First-principles data

HSE06 gives Na3Li3Fe2F12 fluoride garnet a maximum absolute site-projected moment within Fe spheres of 4.14 Bohr magnetons. r²SCAN predicts that Mg2CoIrGe2 [Ibam] has a 3d-projected electron count per Co site in the occupied bands of 8.1, a centre of gravity of the occupied Co 3d states with respect to the Fermi energy of -1.84 eV, a 5d-projected electron count per Ir site in the occupied bands of 8.3, a centre of gravity of the occupied Ir 5d states with respect to the Fermi energy of -3.49 eV, a 4s-projected electron count per Ge site in the occupied bands of 1.6 and a centre of gravity of the occupied Ge 4s states with respect to the Fermi energy of -9.41 eV. r2SCAN with HSE06 band edges gives a Cl vacancy defect in Ca2VO4Cl [Pbcm] (remark: further charges may be stable) an ε(+1/0) − Ev of 3.45 eV and an Ec − ε(+1/0) of 1.48 eV. HSE06 gives a substitutional Ag impurity at the Au site in CuPd6AuSn4 [P-3m1] (1/4 substitution) a substitution energy E_sub of -0.08 eV. r2SCAN+rVV10 predicts that RhPS4 [P-1] (at 600 K) has a lattice contribution to the thermal conductivity of 4.0 W/m-K, a lattice thermal conductivity without isotope scattering of 4.0 W/m-K, a polycrystalline lattice thermal conductivity (100 nm grain size) of 3.0 W/m-K, a lattice thermal diffusivity αL of 2.2 mm²/s, an isochoric heat capacity per unit volume of 1.84 MJ/(m³ K) and a specific-heat-weighted anharmonic phonon linewidth in percent of frequency of 2.6. r²SCAN gives MnFe2Pd9 [P4/mmm] an average QTAIM atomic volume of Mn of 10.9 Å³, an average QTAIM atomic volume of Fe of 10.8 Å³ and an average QTAIM atomic volume of Pd of 15.8 Å³. r2SCAN+U+rVV10 predicts that Na4NiI6F [Cm] has a net magnetization of 0.00 μ_B/atom. r²SCAN gives Mg2Pd3Ag2 [R-3m] a R(450 nm) of 53 %, a R(550 nm) of 58 %, a R(633 nm) of 64 % and a R(650 nm) of 65 %.